Calculated properties

With vdW-DF2, we obtain for LiCu$_3$ (space group #221) a minimum optical phonon frequency ω$_{min}$ at the Γ point (imaginary modes negative) of 130.9 cm^-1.
Calculations on KMgCuS$_2$ (space group #13) (at 3 gigapascals) with HISS yield a minimum optical phonon frequency ω$_{min}$ at the Γ point (imaginary modes negative) of 42.39 cm^-1.
Calculations on Rb2InH5 (space group I4mm) with HSE06 yield a minimum optical phonon frequency ω$_{min}$ at the Γ point (imaginary modes negative) of -278.4 cm^-1.
With r²SCAN, we obtain for Ba4Mg2Sb3As (space group Cm) a minimum optical phonon frequency ω$_{min}$ at the Γ point (imaginary modes negative) of 47.43 cm^-1.